DFT results

Formula & Symmetry & Functional & Remark & Total-energy difference E − E_Fm-3m [meV per atom] \\
\hline
Mg2Ge & P-62m & optB88-vdW & doubtful: it includes the strain energy of another functional's geometry & 76.63 \\